According to PET-MAD-S 1.6+D3(BJ) (machine-learned potential), trigonal Mg2HgZnS4 (space group P3m1, trigonal) has a conventional cell volume of 179.0 Å³, a number of formula units Z of 1 and a volume per atom of 22.37 Å³.
At the OFR2 level, tetragonal TiWV2Ge2 (space group P4mm, tetragonal) shows a volume of the conventional unit cell (6 atoms) of 86.77 Å³.
According to hybrid DFT (HSE06), hexagonal CaMoB4 (space group P6/mmm, hexagonal) has a cell volume V of 59.55 Å³ and a number of atoms in the cell of 6.
According to DFT-PBE, orthorhombic YCrO3 (space group Pnma, orthorhombic) has a conventional cell volume (Z = 4) of 221.6 Å³.